Simulation summary

- FrNa3Li12Ge4O16 (I4/m, No. 87): r²SCAN energy above the convex hull 6 meV atom⁻¹, ρ 3.77 g/cm³, formation energy E_f calculated with spin–orbit coupling (SOC) -2.066 eV per atom
- K2VCl6 (Pnnm): r²SCAN+U+rVV10 energy above the convex hull 0.0 meV atom⁻¹, ρ 2.54 g/cm³
- Ba6EuCl2F12 (P-6): r²SCAN energy above the convex hull 9 meV atom⁻¹, E_coh per atom 5.32 eV per atom, ρ 5.31 g/cm³
- Li3AgS2 (Ibam, No. 72): r²SCAN energy above the convex hull 8 meV atom⁻¹, E_coh per atom 3.41 eV per atom, ρ 3.10 g/cm³
- Li2NH (Pnma): r²SCAN energy above the convex hull 26 meV atom⁻¹, E_coh per atom 3.13 eV per atom, ρ 1.50 g/cm³; vs experiment: Li2NH (anti-fluorite, Fm-3m): density 1.48 g/cm³
- lithium hexachloroniobate (R-3, No. 148): r²SCAN+rVV10 energy above the convex hull 21 meV atom⁻¹, E_coh per atom 3.73 eV per atom, ρ 2.83 g/cm³
- Rb4UBr7 (C2/m, No. 12): r²SCAN+U energy above the convex hull 99 meV atom⁻¹, ρ 3.58 g/cm³
- KVTeO6 (P-31c, No. 163): r²SCAN energy above the convex hull 56 meV atom⁻¹, E_coh per atom 4.57 eV per atom, ρ 3.88 g/cm³, formation energy E_f calculated with spin–orbit coupling (SOC) -1.802 eV per atom
- sodium cerate (C2/m, No. 12): r²SCAN energy above the convex hull 0.0 meV atom⁻¹, E_coh per atom 5.11 eV per atom, ρ 4.55 g/cm³
- K2Na2F5 (C2/m, No. 12): r²SCAN energy above the convex hull 62 meV atom⁻¹, E_coh per atom 3.50 eV per atom, ρ 2.59 g/cm³
- Ti2V4O9 (P-3c1, No. 165): r²SCAN+U energy above the convex hull 0.0 meV atom⁻¹, ρ 4.77 g/cm³
- C7H12Cl3NO4 (P-1): r²SCAN+rVV10 energy above the convex hull 210 meV atom⁻¹, E_coh per atom 4.29 eV per atom, ρ 1.67 g/cm³
- Ba2Cu2FeF12 (P-1, No. 2): r²SCAN+U energy above the convex hull 0.0 meV atom⁻¹, ρ 5.04 g/cm³
- Li2CuTaSe4 (P-42m): r²SCAN+rVV10 energy above the convex hull 38 meV atom⁻¹, E_coh per atom 4.25 eV per atom, ρ 4.48 g/cm³, formation energy E_f calculated with spin–orbit coupling (SOC) -0.937 eV per atom
- strontium dicarbide-II (C2/c, No. 15): r²SCAN energy above the convex hull 7 meV atom⁻¹, E_coh per atom 5.82 eV per atom, ρ 3.21 g/cm³; vs experiment: SrC2 (tetragonal, I4/mmm): density 3.2 g/cm³
- Na2BiInS4 (P2/m, No. 10): r²SCAN energy above the convex hull 18 meV atom⁻¹, E_coh per atom 3.31 eV per atom, ρ 4.59 g/cm³, formation energy E_f calculated with spin–orbit coupling (SOC) -0.928 eV per atom
- rubidium lithium sulfate (P2_1/c, No. 14): r²SCAN energy above the convex hull 0.0 meV atom⁻¹, E_coh per atom 4.43 eV per atom, ρ 2.98 g/cm³
- RbPoO2(OH) (P-1, No. 2): r²SCAN energy above the convex hull 0.0 meV atom⁻¹, E_coh per atom 3.58 eV per atom, ρ 5.60 g/cm³, formation energy E_f calculated with spin–orbit coupling (SOC) -1.192 eV per atom
- SrTi3(BO3)4 (C2): r²SCAN+U energy above the convex hull 14 meV atom⁻¹, ρ 3.69 g/cm³
- RaScF5 (Cmcm, No. 63): r²SCAN energy above the convex hull 7 meV atom⁻¹, E_coh per atom 5.60 eV per atom, ρ 6.07 g/cm³, formation energy E_f calculated with spin–orbit coupling (SOC) -4.187 eV per atom
- Na5Ca2Al(PO4)4 (Cc, No. 9): r²SCAN energy above the convex hull 3 meV atom⁻¹, E_coh per atom 5.32 eV per atom, ρ 2.85 g/cm³
- cerium(III) arsenate (I4_1/amd, No. 141): r²SCAN+U energy above the convex hull 8 meV atom⁻¹, ρ 5.26 g/cm³
- Sr2CmMoO6 (P2_1/c, No. 14): r²SCAN+U energy above the convex hull 24 meV atom⁻¹, ρ 7.06 g/cm³, net magnetic moment 0.00 μB per formula unit, formation energy E_f calculated with spin–orbit coupling (SOC) -2.954 eV per atom
- C22H24N6O12Zn2 (P-1, No. 2): r²SCAN+rVV10 energy above the convex hull 180 meV atom⁻¹, E_coh per atom 4.89 eV per atom, ρ 1.92 g/cm³
- RbCrMo2O8 (P-3m1): r²SCAN+U energy above the convex hull 0.0 meV atom⁻¹, ρ 3.67 g/cm³
- K4Nb2S11 (Pca2_1, No. 29): r²SCAN+rVV10 energy above the convex hull 0.0 meV atom⁻¹, E_coh per atom 4.09 eV per atom, ρ 2.67 g/cm³
- Ac2MgMoO6 (P-1, No. 2): r²SCAN+U energy above the convex hull 0.0 meV atom⁻¹, ρ 8.42 g/cm³, formation energy E_f calculated with spin–orbit coupling (SOC) -3.183 eV per atom
- C18H16N14O2Zn (P-1, No. 2): r²SCAN+rVV10 energy above the convex hull 235 meV atom⁻¹, E_coh per atom 4.97 eV per atom, ρ 1.87 g/cm³
- BaFeSi4O10 (P4/nmm, No. 129): r²SCAN+U energy above the convex hull 10 meV atom⁻¹, ρ 3.36 g/cm³; vs experiment: BaFeSi4O10 (gillespite, P4/ncc): density 3.4 g/cm³
- CsAuP (Cmce, No. 64): r²SCAN+rVV10 energy above the convex hull 0.0 meV atom⁻¹, E_coh per atom 3.30 eV per atom, ρ 6.64 g/cm³, formation energy E_f calculated with spin–orbit coupling (SOC) -0.585 eV per atom
- Tl3In3USe8 (R-3m, No. 166): r²SCAN+rVV10 energy above the convex hull 48 meV atom⁻¹, E_coh per atom 3.63 eV per atom, ρ 7.09 g/cm³, formation energy E_f calculated with spin–orbit coupling (SOC) -0.759 eV per atom
- CuPtF6 (Cc): r²SCAN energy above the convex hull 0.0 meV atom⁻¹, E_coh per atom 3.51 eV per atom, ρ 6.47 g/cm³, formation energy E_f calculated with spin–orbit coupling (SOC) -1.671 eV per atom